Calculations on BaMg4Ge2Si (P4/mmm) with r²SCAN yield a solar absorptance of an opaque sample of 54 %, a luminous transmittance of a 10 nm thick film of 18 %, a bandwidth of hyperbolic dispersion of 0.00 eV and an absorptive part ε$_2$ of the interband dielectric function averaged from 800 to 2500 nm of 4.4.
With r2SCAN+rVV10, we obtain for ordered Sr$_{2.5}$Ca$_{0.5}$Bi$_2$ (C2/m, no. 12) a solar absorptance of an opaque sample of 66 %, a luminous transmittance of a 10 nm thick film of 38 %, a bandwidth of hyperbolic dispersion of 0.00 eV and an absorptive part ε$_2$ of the interband dielectric function averaged from 800 to 2500 nm of 1.8.